[an optimally tuned hybrid (PBE-based)] α-Ga4GeO8 (C2/m): tuned share of exact exchange at short range = 27.0 %, spread of the Wannier function that it's tuned on = 0.93 Å²
[an optimally tuned hybrid (PBE-based)] Cl₂IK (Pnma): tuned share of exact exchange at short range = 47.3 %, spread of the Wannier function that it's tuned on = 5.50 Å²